Simulation summary

δ-Ni2Si(100) covered by cubic TiW(111) [bcc (111)] by r2SCAN+rVV10 -> work of separation 5.28 J/m², shortest distance across 2.46 Å, contact potential -1.30 eV